Calculated properties

compound	space group	functional	result
ZnIn3	Pnma, No. 62	r2SCAN	plasma energy ħω_p 7.35 eV; RMS Fermi velocity 11.0 ×10⁵ m/s; electrical resistivity times electron MFP 10.6 ×10⁻¹⁶ Ω m²; lowest plasma frequency ωp 7.21 eV; maximum plasma frequency 7.59 eV; product of resistivity and electron mean free path along the most favourable axis 10.1 ×10⁻¹⁶ Ω m²
In2GaVO6	R3	r²SCAN+U shifted to the HSE06 gap	static refractive index n(0) 2.05; ε∞ 4.19; refractive index at a wavelength of 589 nm 2.10; Δn(λ → ∞) 0.067; birefringence (λ = 589 nm) 0.077; energy at which direct absorption first reaches 1 per micrometre 2.92 eV